Calculated properties

1. C8H8BrNSe2 in No. 4: rVV10 Se-site bond distance averaged over the first neighbor shell 1.903 Å
2. V2Se5 in P21/m: r2SCAN+D3(BJ) Se-site bond distance averaged over the first neighbor shell 2.423 Å